| crystal | symmetry | theory | result |
|---|---|---|---|
| hexagonal Laves phase ZrAl2 | - | HSE06 | unit cell volume 210.5 Å³; number of atoms in the cell 12; volume per atom 17.54 Å³ |
| Al7 Pt6 Ti2 | R-3, No. 148 | r2SCAN | unit cell volume (hexagonal axes, Z = 3) 737.6 Å³ |
| Cr1 Cu1 Ta2 | Fm-3m, No. 225 | MACE-MPA-0 (machine-learned potential) | unit cell volume (16 atoms) 237.7 Å³ |
| Hf3 S2 Se1 Te3 | R3, No. 146 | r2SCAN+D3(BJ) | unit cell volume (hexagonal axes) 727.6 Å³; number of atoms in the cell 27 |
| DyAgSb2 | P4/nmm | r2SCAN+rVV10 | unit cell volume (Z = 2) 191.6 Å³; volume per atom 23.95 Å³ |
| Cu1 Gd1 O2 | Ibam, No. 72 | PBE+U | unit cell volume 452.5 Å³; number of atoms in the cell 32 |
| Hf2 In3 Mg1 | P4/mmm, No. 123 | PBEsol | unit cell volume (6 atoms) 127.4 Å³ |
| Bi1 Pb1 Pt3 S2 | R-3m, No. 166 | r2SCAN | unit cell volume (hexagonal axes, 21 atoms) 468.7 Å³; volume per atom 22.32 Å³ |